DFT results

At the r²SCAN level, LiGdMg10Se12 (#156) (remark: the magnetic order is undecided) shows a magnetic moment of 3.00 μB per formula unit.
According to r²SCAN, Ta5V (#65) has a net moment per formula unit of 0.00 μB.